Calculated properties

At the hybrid DFT (HSE06) level, Sc2GaN3 in I4/mmm shows a cell volume (Z = 2) of 129.7 Å³ and a volume per atom of 10.81 Å³.

At the SevenNet-0 (machine-learned potential) level, orthorhombic MgCrCo<sub>2</sub>B<sub>4</sub> (magnesium chromium cobalt boride) in Pmmm, No. 47 shows a cell volume (8 atoms) of 70.06 Å³ and a volume per atom of 8.758 Å³.

According to vdW-DF, monoclinic In<sub>2</sub>Ga<sub>3</sub>N<sub>5</sub> (indium gallium nitride) in C2, No. 5 has a unit cell volume of 280.7 Å³ and a number of formula units Z of 2.

According to PET-OMat-S (machine-learned potential), rhombohedral Mg-Y-Pt compound Mg<sub>2</sub>Y<sub>2</sub>Pt<sub>3</sub> in R-3m, No. 166 has a unit cell volume (hexagonal axes) of 443.3 Å³ and a number of atoms in the cell of 21.

At the M06-SX level, La3InS in Pm-3m shows a volume of the unit cell (5 atoms) of 168.9 Å³ and a volume per atom of 33.78 Å³.

According to DFT (r2SCAN), hexagonal Nb<sub>3</sub>Al<sub>3</sub>C<sub>5</sub> (niobium aluminum carbide) in P6<sub>3</sub>/mmc, No. 194 has a cell volume V of 245.9 Å³ and a number of formula units Z of 2.

According to DFT-PBEsol, tetragonal NaLiMgS<sub>2</sub> (sodium lithium magnesium sulfide) in I-4m2, No. 119 has a cell volume of 200.6 Å³ and a number of atoms in the cell of 10.

At the DFT-PBEsol level, rhombohedral ordered LiCd<sub>0.5</sub>Zn<sub>0.5</sub>F<sub>3</sub> in R3, No. 146 shows a unit cell volume (hexagonal axes) of 333.2 Å³, a number of atoms in the cell of 30 and a volume per atom of 11.11 Å³.